formula; space group; method; remark; result
RhS4Y6; #63; r²SCAN; -; "rigidity modulus 44.5 GPa; elastic modulus 114 GPa; Poisson's ratio σ 0.28; theoretical density 5.09 g/cm^3; bulk modulus B 84.7 GPa"
aluminum nitride (0001)–palladium hydride interface; -; r2SCAN with HSE06 band edges; this method failed its lab check; "n-SBH 2.99 eV; p-SBH 2.62 eV"
Ag4AuZn8; Pmm2; r²SCAN; -; "Ag 4d projected DOS at the Fermi level (states/eV per Ag atom) 0.031; Au 5d projected DOS at the Fermi level (states/eV per Au atom) 0.044; Zn 3d projected DOS at the Fermi level (states/eV per Zn atom) 0.004"
O9V4Zn2; #2; HSE; -; theoretical energy gap 0.7 eV